| compound | symmetry | case | functional | remark | result |
|---|---|---|---|---|---|
| Ta$_4$Ni$_9$Cu$_3$ | #25 | - | r2SCAN | - | Drude plasma frequency 3.52 eV; rms electron group velocity at E$_F$ 3.64 ×10⁵ m/s; resistivity–mean free path product (ρλ) 15.4 ×10⁻¹⁶ Ω m²; minimum plasma energy ħω_p 3.11 eV; largest intraband plasma frequency 4.01 eV; ρλ product along the best axis 13.0 ×10⁻¹⁶ Ω m² |
| Rb$_8$Sr$_8$BiV$_7$O$_{32}$ | #1 | - | r2SCAN | - | theoretical density 4.48 g/cm³; formation energy with respect to competing phases 18 meV/atom; E$_{coh}$ per atom 5.33 eV atom⁻¹ |
| Rb$_3$Au$_3$As$_2$ | #166 | - | r²SCAN+rVV10 | - | number of electrons in occupied 4p states per Rb atom 6.0; occupied Rb 4p band center relative to the valence band maximum -11.79 eV; number of electrons in occupied 5d states per Au atom 9.7; occupied Au 5d band center relative to the valence band maximum -3.55 eV; number of electrons in occupied 4s states per As atom 1.7; occupied As 4s band center relative to the valence band maximum -10.06 eV |
| Sr(N$_3$)F | #11 | - | r2SCAN | - | C44 29.0 GPa; C55 25.5 GPa; C66 32.3 GPa; C15 -20.0 GPa; C25 4.0 GPa; C35 -13.5 GPa |
| LiTa3O8 | Cm | - | optB86b-vdW | - | effective mass of electrons 2.22 m_0 |
| kyanite (Al2SiO5) | P-1 | - | r2SCAN | - | m$_e$* at 36° from a 0.42 m_0; electron effective mass at 36° from the c axis 0.42 m_0; effective mass of electrons (6° from the normal to the a–c plane) 0.43 m_0 |
| BaAuAs(10-10) slab | #194 | terminated by half a plane of Ba over AuAs | r²SCAN+rVV10 | - | out-of-plane displacement of outer barium atoms (positive away from the slab centre) -0.27 Å |
| Ba$_5$AlIr$_2$O$_{11}$ | #62 | - | r2SCAN | - | average Bader charge of Ba 1.59 e; average Bader charge of Al 2.54 e; average Bader charge of Ir 1.78 e; average Bader charge of O -1.28 e |
| ScNbPd$_2$Sn$_2$ | #31 | - | r2SCAN | - | rms displacement u$_{rms}$ of Pd along [100] at T = 298 K 0.071 Å; rms displacement u$_{rms}$ of Pd along [010] at T = 298 K 0.072 Å; rms vibrational amplitude of palladium in the c direction at 298 K 0.071 Å; rms displacement u$_{rms}$ of Sn along [100] at T = 298 K 0.072 Å; rms displacement u$_{rms}$ of Sn along [010] at T = 298 K 0.073 Å; rms vibrational amplitude of tin in the c direction at 298 K 0.071 Å |
| YWO4 | Cmmm | - | r²SCAN+U | - | hole effective mass along the c axis 0.50 m_0; m*$_h$,b 7.2 m_0 |
| Ba$_6$Sr$_2$Ca$_3$ | #12 | - | r2SCAN | - | E_above_hull 65 meV/atom; E$_{coh}$ per atom 1.96 eV atom⁻¹; theoretical density 2.86 g/cm³ |
| MgSbF6 | R-3 | - | r2SCAN | - | magnitude of e²qQ/h at the Sb site 13.6 MHz; highest NQR transition frequency for Sb 4.07 MHz; electric field gradient V$_{zz}$ at F 12.7 ×10²¹ V/m²; EFG asymmetry parameter η at the F site 0.14 |
| BiAlSe$_2$ | #166 | - | r²SCAN+rVV10 | - | theoretical energy gap 0.00 eV |
| CaMg$_6$NiO$_8$ | #123 | calculated at 600 K | r²SCAN+U | - | phonon frequency below which 50% of the heat is carried 94 1/cm; phonon frequency below which 90% of the heat is carried 295 1/cm |
| MnFe$_4$Pt$_3$Ni$_4$ | #47 | - | PBEsol+DMFT | - | largest screened d-shell local moment in the paramagnetic phase 3.718 μ_B; largest instantaneous d-electron local moment 3.857 μ_B |
| SiC$_6$N$_4$H$_8$F$_6$ | #65 | - | r²SCAN+rVV10 shifted to the HSE06 gap | - | long-wavelength refractive index 1.63; ε$_∞$ 2.66; RI at 589 nm 1.66; Δn(λ → ∞) 0.319; birefringence at 589 nm 0.350; Abbe value 33 |
| NaTiSe$_4$ | #14 | - | r2SCAN | - | enthalpy of formation -1.01 eV atom⁻¹ |
| Na2Zn(OH)4 | P21/c | (010) surface, ending in H over O, OH2, Na and OH, from the bulk band edges | r2SCAN | - | valence band maximum below the vacuum level 5.83 eV |
| TlAgV$_2$O$_6$ | #15 | - | r2SCAN | - | average Bader volume of Tl 27.0 Å^3; average Bader volume of Ag 17.7 Å^3; average Bader volume of V 7.8 Å^3; average Bader volume of O 15.8 Å^3 |
| BaMgH$_2$O$_2$At$_2$ | #8 | - | PET-MAD-S 1.6+D3(BJ) (machine-learned potential) | doubtful: it relaxed to a cell whose proportions differ from the given one's by over 8% | softest optical mode frequency at q = 0 (negative if unstable) 34.61 1/cm |
| ZrTiCS | #187 | - | r2SCAN | - | average Bader charge of Zr 1.79 e; average Bader charge of Ti 1.67 e; average Bader charge of C -2.11 e; average Bader charge of S -1.35 e |
| BaTaSbO6 | P-31c | electrons | r²SCAN+SOC | - | thermoelectric power at 600 K and a carrier density of 1e+18 cm⁻³ -627 μV K⁻¹; thermoelectric power at 600 K and a carrier density of 1e+19 cm⁻³ -429 μV K⁻¹; thermoelectric power at 600 K and a carrier density of 1e+20 cm⁻³ -232 μV K⁻¹; thermoelectric power at 600 K and a carrier density of 1e+21 cm⁻³ -56 μV K⁻¹ |
| MnP-type VS | - | - | HSE06 | - | softest optical mode frequency at q = 0 (negative if unstable) 174.6 1/cm |
| amorphous In$_9$Se$_{91}$ | - | - | r²SCAN+rVV10 | a learned potential made the glass | mass per unit volume 4.49 g/cm³ |